First-principles data

NiB4 [R-3m] | r2SCAN | stiffness matrix element C11: 415 GPa | stiffness matrix element C12: 121 GPa | stiffness matrix element C13: 179 GPa | stiffness matrix element C33: 578 GPa | stiffness matrix element C44: 212 GPa | stiffness matrix element C14: 22.9 GPa
V3PtB4 [Pmmm] | r2SCAN | stiffness matrix element C11: 473 GPa | stiffness matrix element C12: 174 GPa | stiffness matrix element C13: 203 GPa | stiffness matrix element C22: 384 GPa | stiffness matrix element C23: 209 GPa | stiffness matrix element C33: 447 GPa
zinc beryllium sulfide (ZnBeS2) [Pmc21] | r2SCAN | stiffness matrix element C11: 150 GPa | stiffness matrix element C12: 57.6 GPa | stiffness matrix element C13: 41.1 GPa | stiffness matrix element C22: 159 GPa | stiffness matrix element C23: 45.2 GPa | stiffness matrix element C33: 187 GPa
calcium aluminum sulfide (CaAl2S4) [Pnma] | r2SCAN | stiffness matrix element C44: 27.7 GPa | stiffness matrix element C55: 27.1 GPa | stiffness matrix element C66: 25.3 GPa